At the r2SCAN level, orthorhombic Zr₂PdSi₂ [Immm] (+2% uniaxial strain along [010]) shows a longest Pd bond length in the first coordination shell of 2.452 Å and an average transverse strain of -0.537 %.